Computed values

Cs2CaMgBi2 in P-4m2 by PBEsol → unit cell volume (Z = 1) 242.2 Å³, volume per atom 40.37 Å³
HfZr2SiO8 in Pmm2 by CHGNet 0.3.0 (machine-learned potential) → unit cell volume 133.4 Å³, number of atoms in the cell 12
MgReF6 in R-3 by r2SCAN → volume of the unit cell (hexagonal axes) 315.1 Å³, number of formula units Z 3, volume per atom 13.13 Å³
ordered Sr0.5Ca0.5Si2 in I-4m2 by r2SCAN → unit cell volume 259.3 Å³, number of atoms in the cell 12